We ran r2SCAN+rVV10 on melt-quenched amorphous Pb-Bi-Te-O (cation ratio Pb:Bi:Te = 50:30:20) (remark: a learned potential made the glass) and found that its harmonic c_V at 500 K is 0.257 J g⁻¹ K⁻¹ and its harmonic c_V at 600 K is 0.262 J g⁻¹ K⁻¹.